Task: estimate the DFT (r2SCAN) result for Mg3PdZn in C2/m.
Answer: energy above the convex hull 58 meV/atom, E_coh 2.47 eV per atom, electronic DOS g(EF) 0.27 per eV per atom, γ_bare 3.25 mJ/(mol K²) and mass per unit volume 4.65 g cm⁻³